Simulation summary

TlNb3O8 (space group C2/m), (100) surface, against: water
functional: band alignment (HSE06, as a correction to r²SCAN+rVV10)
margin for making hydrogen at pH 7 by HSE06: 0.88 eV
margin for making oxygen at pH 7 by HSE06: 1.20 eV
limiting margin for splitting neutral water by HSE06 at the most stable face: 0.88 eV